DFT results

CuO (Pnma) / r2SCAN+D3(BJ) / cell volume (Z = 4): 78.66 Å³
monoclinic zirconia (P2$_{1}$/c) / rigid-ion Morse (force field) / unit-cell volume (Z = 4): 141.6 Å³ / volume per atom: 11.80 Å³
Ge$_{2}$SeS (P2$_{1}$/m) / r2SCAN+rVV10 / unit cell volume: 178.6 Å³ / number of formula units Z: 2 / volume per atom: 22.33 Å³
MgCdHgZnO4 (Cm) / r²SCAN / unit cell volume (16 atoms): 225.3 Å³
RuAgPt$_{2}$ intermetallic (P3m1) / SevenNet-0 (machine-learned potential) / cell volume (Z = 1): 62.93 Å³
Bi$_{7}$Se$_{11}$ (bismuth selenide) (R$\bar{3}$m) / r2SCAN+rVV10 / unit cell volume (hexagonal axes): 1568 Å³ / number of atoms in the cell: 54
Al$_{2}$NP (P$\bar{4}$m2) / GGA-PBEsol / unit cell volume: 59.04 Å³ / number of formula units Z: 1 / volume per atom: 14.76 Å³
HfGe$_{2}$SiO$_{8}$ (Cmm2) / PET-MAD-S 1.6 (machine-learned potential) / unit cell volume: 233.2 Å³ / number of atoms in the cell: 24 / volume per atom: 9.716 Å³
LuNbSe$_{6}$ (lutetium niobium selenide) (Pm) / PBE+D3(BJ) / unit cell volume (Z = 1): 177.9 Å³ / volume per atom: 22.23 Å³
CsCl-type thorium mononitride / r²SCAN / unit-cell volume: 30.76 Å³ / number of atoms in the cell: 2
RhPO4 (Cmcm) / r²SCAN / volume of the unit cell (Z = 4): 255.4 Å³ / volume per atom: 10.64 Å³
Gd$_{3}$Ni$_{7}$B$_{2}$ (gadolinium nickel boride) (P6$_{3}$/mmc) / r²SCAN / cell volume V (Z = 2): 318.0 Å³
FeZn$_{2}$ intermetallic (Cmcm) / r²SCAN / conventional cell volume (12 atoms): 156.6 Å³
EuYGaSi$_{3}$ (europium yttrium gallium silicide) (Pnma) / PBE+U / cell volume V (24 atoms): 517.0 Å³ / volume per atom: 21.54 Å³
YNbRu$_{2}$ intermetallic (Fm$\bar{3}$m) / r²SCAN / unit cell volume: 277.4 Å³ / number of formula units Z: 4
ZrPdCuIn intermetallic (P4$_{2}$/mmc) / MACE-MPA-0 (machine-learned potential) / unit cell volume (Z = 2): 140.6 Å³
PbF$_{3}$ (lead fluoride) (Fm$\bar{3}$m) / r2SCAN+rVV10+SOC / unit-cell volume (32 atoms): 718.9 Å³ / volume per atom: 22.47 Å³
KMgAgTe2 (I-4m2) / SevenNet-l3i5+D3(BJ) (machine-learned potential) / unit cell volume (10 atoms): 294.9 Å³
Pb$_{4}$HgSeTe$_{4}$ (I4mm) / HSEsol / volume of the unit cell: 622.7 Å³ / number of formula units Z: 2 / volume per atom: 31.14 Å³
Au$_{2}$SbO$_{3}$ (P$\bar{3}$1m) / r2SCAN+rVV10 / cell volume V (Z = 2): 179.9 Å³
Ru$_{2}$Ni$_{3}$Al$_{3}$Si$_{2}$ (ruthenium nickel aluminum silicide) (Amm2) / r²SCAN / unit cell volume (Z = 2): 239.5 Å³
Na$_{3}$WO$_{4}$Cl (P4/nmm) / GGA-PBEsol / cell volume (18 atoms): 300.1 Å³
YbCd(OH)$_{2}$Br$_{2}$ (P3m1) / r2SCAN+rVV10 / unit cell volume: 133.0 Å³ / number of atoms in the cell: 8
Sc$_{6}$MoO$_{12}$ (scandium molybdenum oxide) (R$\bar{3}$) / r2SCAN+rVV10 / unit cell volume (hexagonal axes): 638.4 Å³ / number of atoms in the cell: 57 / volume per atom: 11.20 Å³